Simulation summary

orthorhombic HgCdSTe (space group Pmm2) by PBEsol -> formation energy per atom -0.34 eV per atom
rhombohedral InZnCu5Zr3 (space group R3m) by r²SCAN -> total magnetic moment per atom 0.00 μ_B/atom
Pb3Si2B6O16 (space group P-1) by r²SCAN -> average volume per atom 10.9 A^3/atom
marcasite iron ditelluride by LDA -> formation energy per atom -0.25 eV per atom; vs observed: formation enthalpy = -17.3 kcal/mol (ε, 298 K)
Gd2OSeF2 (space group P63/m) by r²SCAN -> maximum sphere-projected spin moment 6.87 μ_B
monoclinic C6H3Cl2OTl (space group P21/c), N replacing O (N_{O}) by r2SCAN+rVV10 with HSE06 band edges -> ε(0/-) − E_v 1.86 eV, E_c − ε(0/-) 1.92 eV
trigonal Al2Ti4CN (space group P-3m1) by phonons alone in r2SCAN, at 300 K -> electron mean free path λ at 300 K (r2SCAN, with any SOC correction) 6.9 nm, phonon contribution to the electrical resistivity at 300 K at the r2SCAN level, with any spin-orbit coupling (SOC) correction included 31.28 micro-ohm cm
CuAg4, (0001)-oriented slab, ~11 Å thick ({111} of the parent cubic lattice), outermost Ag replaced by Au by r²SCAN -> density of states within about 0.2 eV of the Fermi energy 0.276 states/eV per atom
orthorhombic CrCuSrTe3 (space group Cmcm) by r2SCAN+rVV10 -> incompressibility 48 GPa
monoclinic TaNp3U2N6 (space group C2/m) by r²SCAN -> formation energy per atom -1.52 eV per atom
Bi3PSe3 (space group P21/m) by r2SCAN+rVV10 -> in-plane effective electron mass m*_e,∥ 0.26 mₑ, electron DOS effective mass 1.2 mₑ, effective density of states for electrons at T = 300 K 3.4e+19 per cm³, CB1–CB2 separation 0.02 eV, effective mass (holes) 0.36 mₑ, intralayer hole effective mass 0.28 mₑ
tetragonal Ga8RhSc2 (space group P4/mmm) by r²SCAN -> density of states at the Fermi level 0.32 per eV per atom